DFT results

karelianite (V₂O₃), (101̄0) in-plane biaxial strain of -3.6%, no out-of-plane cell relaxation
functional: DFT-r2SCAN
lowest optical phonon frequency at Γ (imaginary shown as negative): 222.2 cm^-1

rhombohedral RuAg₄ (space group R3̄m, No. 166), keeping the RuPt₄ lattice
functional: MACE-MPA-0 (machine-learned potential)
lowest optical phonon frequency at Γ (imaginary shown as negative): 54.98 cm^-1

YZnNiSn2 (space group I-4m2)
functional: DFT-HSE06
lowest optical phonon frequency at Γ (imaginary shown as negative): -44.46 cm^-1

SnGe5C2 (space group R3m)
functional: DFT-r2SCAN
lowest optical phonon frequency at Γ (imaginary shown as negative): 53.21 cm^-1

tetragonal AlLa₃Y₂ (space group P4/mmm, No. 123)
functional: SevenNet-0 (machine-learned potential)
lowest optical phonon frequency at Γ (imaginary shown as negative): 22.06 cm^-1

trigonal Li₂BaSrAs₂ (space group P3̄m1, No. 164)
functional: SevenNet-l3i5 (machine-learned potential)
lowest optical phonon frequency at Γ (imaginary shown as negative): 60.75 cm^-1

Mo3In (space group Pm-3n)
functional: PET-OMat-S (machine-learned potential)
lowest optical phonon frequency at Γ (imaginary shown as negative): 90.90 cm^-1

monoclinic La₂Hf₂O₇ (space group P2₁, No. 4), keeping the La₂Ti₂O₇ lattice
functional: DFT-PBEsol
lowest optical phonon frequency at Γ (imaginary shown as negative): 35.14 cm^-1
mean clamped-ion dielectric constant: 4.903
directionally averaged long-wavelength refractive index: 2.214